DFT results

compound  symmetry  functional  result
Ge5Si8C  R3m  LDA  density of states within about 0.4 eV of the Fermi level 0.076 states/eV per atom
CuZnP2O7  P-1  r2SCAN+U  energy above hull 10 meV/atom; density 4.10 g/cm³
In3Ga2Al2N7  I-4m2  HSE06  volume 12.7 Å³/atom
gold tin germanide Au₅Sn₂Ge₂  #12  r²SCAN  interband ε2 (3 eV) 13; interband ε2 (5 eV) 4.8